First-principles data

TlPm2I2 (R-3m) was studied in rev-vdW-DF2, where its unit cell volume (hexagonal axes, 15 atoms) equals 527.6 Å³ and its volume per atom equals 35.17 Å³.
In3Ga3S2Te4 (Cm) was studied in HSE06+D3, where its unit cell volume (Z = 2) equals 748.1 Å³ and its volume per atom equals 31.17 Å³.
Within GGA-PBEsol, PdPt3Ge4 (Pm) is found to have a unit cell volume of 128.8 Å³ and a number of atoms in the cell of 8.
Within PET-OMat-S (machine-learned potential), Ce4Mn4Si3Ge (I4mm) is found to have a unit cell volume of 451.5 Å³ and a number of atoms in the cell of 24.
Within r2SCAN+rVV10, Ba2MgF6 (Fm-3m) is found to have a unit cell volume (Z = 4) of 520.9 Å³ and a volume per atom of 14.47 Å³.
LiLaZr2N4 (Cmcm) was studied in r²SCAN, where its unit cell volume (32 atoms) equals 402.9 Å³ and its volume per atom equals 12.59 Å³.
Within r2SCAN+rVV10, Sb2SeS2 (Cm) is found to have a unit cell volume (Z = 2) of 294.0 Å³ and a volume per atom of 29.40 Å³.
Ba3BSbO3 (P6_3/mmc) was studied in GGA-PBEsol, where its unit cell volume (16 atoms) equals 383.6 Å³.
Within SCAN, SnMoS4 (Imma) is found to have a unit cell volume of 535.1 Å³ and a number of formula units Z of 4.
magnesium silicon arsenide (R-3m) was studied in GGA-PBE, where its unit cell volume (hexagonal axes, Z = 3) equals 231.1 Å³.
Within GGA-PBE, Ag4Hf3O8 (R-3m) is found to have a unit cell volume (hexagonal axes, Z = 3) of 697.5 Å³.
Within optB88-vdW, 2H-SiGe is found to have a unit cell volume of 88.42 Å³, a number of atoms in the cell of 4 and a volume per atom of 22.11 Å³.
SrSnTe2 (Cm) was studied in GGA-PBEsol, where its unit cell volume (Z = 2) equals 272.5 Å³ and its volume per atom equals 34.07 Å³.
MnTiN2 (P4/mmm) was studied in r²SCAN, where its unit cell volume (Z = 3) equals 113.0 Å³.
Ag3InGeO5 (C2/m) was studied in r²SCAN, where its unit cell volume equals 540.0 Å³ and its number of formula units Z equals 4.
WMoRu6 (P-6m2) was studied in GGA-PBEsol, where its unit cell volume equals 110.7 Å³ and its number of formula units Z equals 1.
Within DFT-LDA, iridium (Fd-3m) is found to have a unit cell volume (24 atoms) of 360.6 Å³.
LiCu3 (Pmm2) was studied in r²SCAN, where its unit cell volume equals 46.59 Å³, its number of atoms in the cell equals 4 and its volume per atom equals 11.65 Å³.
Within PET-MAD-S 1.6 (machine-learned potential), PbC2Si5 (Cm) (remark: doubtful: it relaxed to a cell whose proportions differ from the given one's by over 8%) is found to have a unit cell volume of 254.9 Å³ and a number of formula units Z of 2.
Within r²SCAN, CaCuAsN (P4/nmm) is found to have a unit cell volume of 125.2 Å³ and a number of formula units Z of 2.
Within MACE-MPA-0 (machine-learned potential), CrCu2 (I4/mmm) (remark: not the ground state) is found to have a unit cell volume of 71.65 Å³ and a number of atoms in the cell of 6.
Mg2HfV (P4/nmm) was studied in r²SCAN, where its unit cell volume equals 965.3 Å³ and its number of atoms in the cell equals 48.
GdMg4Pd5 (P4/m) was studied in r²SCAN, where its unit cell volume equals 170.9 Å³ and its number of atoms in the cell equals 10.
Within r²SCAN, MgGa2Ge2O8 (P-1) is found to have a unit cell volume (Z = 1) of 152.8 Å³.